Rb4Pt3Sb2 (P-3m1) by r2SCAN+rVV10 → net moment 0.00 μB/formula unit
LiSr2Ga7 (C222) by r²SCAN → net moment 0.00 μB/formula unit
CaLa2Y6 (P-1) by r²SCAN → net moment 0.00 μB/formula unit
La3Ni2B2N3 (I4/mmm) by r²SCAN → net moment 0.00 μB/formula unit
alpha-Co2SiO4 by r2SCAN+U → net moment 0.00 μB/formula unit
CoIrPt4 (C2/m) by r²SCAN (remark: another spin order may be lower) → net moment 3.64 μB/formula unit
CoPt2Zn (P4mm) by r²SCAN (remark: another spin order may be lower) → net moment 2.06 μB/formula unit
BiCuS (P1) by r²SCAN → net moment 0.00 μB/formula unit